DFT results

Q: What does AMSET (on r²SCAN's bands) give for Ga7Al4As11 [Imm2] (light: lamp, lifetime: 1, gap: HSE06, bands: semilocal)?
A: The electron mobility in the cell is 2916.1 cm²/Vs and the μh in the photovoltaic cell is 262.6 cm²/Vs.

Q: What does AMSET (on r²SCAN's bands) give for LiInGe2P4 [I-4] (light: 520, lifetime: 1, gap: HSE06, bands: semilocal)?
A: The electron mobility in the cell is 696.4 cm²/Vs and the μh in the photovoltaic cell is 117.9 cm²/Vs.